- α-strontium metasilicate (C2/c), N substituting for O, 8f lattice site located at 0.11, 0.31, 0.75: HSE06 (remark: further charges may be stable) transition level above valence band (0/-1) 2.34 eV, transition level below conduction band (0/-1) 4.08 eV
- θ-Al2O3 (C2/m), Ga on Al's site next to Hf on Al's site: PBE0 transition level above valence band (+1/-1) 5.76 eV
- Ru2HfSi (Fm-3m), Sb on Si's site: DD-RSH-CAM (remark: further charges may be stable) transition level above valence band (+1/0) 0.64 eV, transition level below conduction band (+1/0) 0.00 eV
- calcium diazide (Fddd), missing N atom, 16g (0.12, 0.12, 0.5): r2SCAN with HSE06 band edges transition level above valence band (+1/0) 3.49 eV, transition level below conduction band (+1/0) 1.28 eV, transition level above valence band (0/-1) 4.52 eV, transition level below conduction band (0/-1) 0.25 eV
- zircon scandium orthovanadate, vanadium self-interstitial: r2SCAN with HSE06 band edges (remark: further charges may be stable) transition level above valence band (+2/+1) 3.26 eV, transition level below conduction band (+2/+1) 0.90 eV
- La₄N₂Se₃ (C2/c), C substituting for N: r2SCAN+rVV10 with HSE06 band edges transition level above valence band (+3/+2) 1.48 eV, transition level below conduction band (+3/+2) 0.91 eV
- CdMg₅S₆ (C2/m), Al substituting for Mg, Wyckoff site 2a, x = 0, y = 0, z = 0: r2SCAN with HSE06 band edges transition level above valence band (+1/0) 3.05 eV, transition level below conduction band (+1/0) 0.02 eV
- bixbyite diindium trioxide, vacancy–H complex (v_In–Hᵢ): PBE0 (remark: the host may rearrange around v_In–H_i(+2); the host may rearrange around v_In–H_i(+1)) transition level above valence band (+2/+1) 0.94 eV
- KCuZrS3 (Cmcm), V on Zr's site: r2SCAN with HSE06 band edges transition level above valence band (+1/0) 0.12 eV, transition level below conduction band (+1/0) 1.37 eV, transition level above valence band (0/-1) 0.60 eV, transition level below conduction band (0/-1) 0.88 eV, transition level above valence band (-1/-2) 1.21 eV, transition level below conduction band (-1/-2) 0.28 eV
- Li₂MgSi (P4̄3m), Li self-interstitial: DD-RSH-CAM transition level above valence band (+1/0) 0.43 eV, transition level below conduction band (+1/0) 0.02 eV
- AgBaSe₃Y (Cmcm), missing Ba atom: HSE06 (remark: further charges may be stable) transition level above valence band (-1/-2) 0.12 eV, transition level below conduction band (-1/-2) 1.95 eV
- cubic boron monoarsenide, Si–Si complex (Si_As–Si_As): HSE06 transition level above valence band (-1/-2) 0.37 eV, transition level below conduction band (-1/-2) 1.45 eV
- bismuth(III) selenite (P2₁/c), Sn substituting for Bi, 4e (0.33, 0.13, 0.69): r2SCAN with HSE06 band edges transition level above valence band (+1/-1) 2.44 eV, transition level below conduction band (+1/-1) 2.34 eV
- Hg₂MgSe₃ (Imm2), antisite Hg on the Se sublattice, crystallographic site 4d, (x, y, z) = (0, 0.16, 0.25): HSE06 transition level above valence band (+2/+1) 0.95 eV, transition level below conduction band (+2/+1) 0.02 eV, transition level above valence band (+1/0) 0.97 eV, transition level below conduction band (+1/0) 0.00 eV
- BaGa₂O₈Si₂ (C2/c), Sn substituting for Ga, 8f lattice site located at 0.08, 0.12, 0.53: r2SCAN with HSE06 band edges (remark: further charges may be stable) transition level above valence band (+1/-1) 4.18 eV, transition level below conduction band (+1/-1) 1.82 eV
- CaAgP (P-62m), Er on Ca's site: HSE06 (remark: 4f levels left out) transition level above valence band (+1/0) 0.15 eV, transition level below conduction band (+1/0) 0.00 eV
- LiMo₄Nd₂O₁₆Tl (C2/c), antisite Li on the Nd sublattice: HSE06 (remark: further charges may be stable; 4f levels left out) transition level above valence band (-1/-2) 0.78 eV, transition level below conduction band (-1/-2) 3.03 eV
- aktashite (As₄Cu₆Hg₃S₁₂), antisite As on the Cu sublattice, 9b position, fractional coordinates 0.03, 0.6, 0: r2SCAN with HSE06 band edges (remark: further charges may be stable) transition level above valence band (+2/+1) 0.30 eV, transition level below conduction band (+2/+1) 0.95 eV, transition level above valence band (+1/0) 0.38 eV, transition level below conduction band (+1/0) 0.87 eV
- Na2PtSe2 (Cmc21), interstitial Pt: r2SCAN with HSE06 band edges (remark: further charges may be stable) transition level above valence band (+2/+1) 0.08 eV, transition level below conduction band (+2/+1) 1.75 eV, transition level above valence band (+1/0) 0.58 eV, transition level below conduction band (+1/0) 1.25 eV
- AgTeO3 (P21/m), Te vacancy: HSE06 transition level above valence band (-3/-4) 2.64 eV, transition level below conduction band (-3/-4) 0.05 eV
- CuPt-type GaInP₂, missing Ga atom: r2SCAN with HSE06 band edges transition level above valence band (+1/0) 0.81 eV, transition level below conduction band (+1/0) 0.67 eV
- In₄O₉Sc₂ (P3̄c1), Sn substituting for In, Wyckoff position 4d (1/3, 2/3, 0.31): HSE06 transition level above valence band (+1/0) 3.99 eV, transition level below conduction band (+1/0) 0.02 eV
- BaP₃Pt₂ (P2₁/c), Se substituting for P, 4e (0.07, 0.12, 0.57): DD-RSH-CAM transition level above valence band (+1/0) 0.48 eV, transition level below conduction band (+1/0) 0.01 eV
- BiO₄Sc (Cmmm), Cl substituting for O, 4g (0.31, 0, 0): HSE06 (remark: further charges may be stable) transition level above valence band (+1/0) 1.74 eV, transition level below conduction band (+1/0) 0.01 eV